First-principles data

crystal  space group  functional  bulk modulus [GPa]
sodium hexafluoroantimonate (NaSbF6)  #14  r2SCAN meta-GGA  8
AgLaO2  #166  GGA-PBEsol  102
Sm2Rh3Ge  #166  r2SCAN meta-GGA  144
CuIn  #191  r2SCAN meta-GGA  88
BaCuTe2  #129  r²SCAN+rVV10  41
NbZrCu2  #99  HSE06 hybrid DFT  145
NbTe2Br2  #2  rev-vdW-DF2  26
MoPt2  #71  r2SCAN meta-GGA  296